Formula; Space group; Functional; Result
LiW₂O₆; Immm, #71; r2SCAN; "localised surface plasmon Q factor (−ε1/ε2) for 633 nm light 0.00; ratio of the two largest principal plasma energies (smaller/larger) 0.95; avg. imaginary dielectric constant from band-to-band transitions (800–2500 nm) 0.2"
BiAs; R3m, #160; r2SCAN; "localised surface plasmon Q factor (−ε1/ε2) for 633 nm light 0.19; reflectivity R(λ = 633 nm) 75 %; absolute reflectance anisotropy between polarizations at 633 nm 5 points"
CaPd₂Ge₂; I4/mmm, #139; r2SCAN; "localised surface plasmon Q factor (−ε1/ε2) for 633 nm light 0.53; reflectivity R(λ = 633 nm) 57 %; luminous transmittance T_lum at a film thickness of 10 nm 47 %"